orthorhombic sulfur (Cmme) | HSE06+D3 | volume of the conventional unit cell (8 atoms) 208.3 Å³ | volume per atom 26.04 Å³